Crystal; Space group; Functional; Result
cubic strontium hafnium fluoride SrHfF₆; Fm-3m, no. 225; DFT-r2SCAN; "nearest neighbours (Hf–F) 2.00 Å; nearest neighbours (Sr–F) 2.42 Å"
cubic nickel hafnium fluoride NiHfF₆; Fm-3m, no. 225; r²SCAN+U; "nearest neighbours (Hf–F) 2.00 Å; nearest neighbours (Ni–F) 2.00 Å"
tetragonal lanthanum silver tin germanide LaAg₂SnGe; I4mm, no. 107; DFT-r2SCAN; "nearest neighbours (Sn–Ge) 2.63 Å; nearest neighbours (Ag–Ge) 2.66 Å; nearest neighbours (La–Ge) 3.39 Å"
orthorhombic Mg-Rh-Pd compound Mg₈RhPd₂; Immm, no. 71; DFT-r2SCAN; "nearest neighbours (Mg–Pd) 2.75 Å; nearest neighbours (Mg–Rh) 2.78 Å"
triclinic barium bismuth oxide Ba₁₃Bi₁₁O₃₆; P-1, no. 2; DFT-r2SCAN; "nearest neighbours (Bi–O) 2.04 Å; nearest neighbours (Ba–O) 2.48 Å"
orthorhombic potassium phosphide K₂P₃; Fddd, no. 70; r²SCAN+rVV10; "nearest neighbours (P–P) 2.16 Å; nearest neighbours (K–P) 3.30 Å"
hexagonal Sr-Pd-Be compound SrPd₃Be₂; P6/mmm, no. 191; DFT-r2SCAN; "nearest neighbours (Pd–Be) 2.37 Å; nearest neighbours (Sr–Be) 3.24 Å"
Pr3BiO6; R-3; DFT-r2SCAN; "nearest neighbours (Bi–O) 2.36 Å; nearest neighbours (Pr–O) 2.36 Å"